crystal & space group & functional & result \\
\hline
strontium carbide-I & - & PBE0 & cell volume 114.5 Å³; number of atoms in the cell 6; volume per atom 19.08 Å³ \\
MoAl3 & C2/m & PBE & cell volume (Z = 8) 488.3 Å³; volume per atom 15.26 Å³ \\
beta-tin & - & PBE & cell volume (4 atoms) 113.5 Å³; volume per atom 28.39 Å³ \\
WMo2Co2 & I4mm, no. 107 & PBEsol & cell volume 133.6 Å³; number of atoms in the cell 10 \\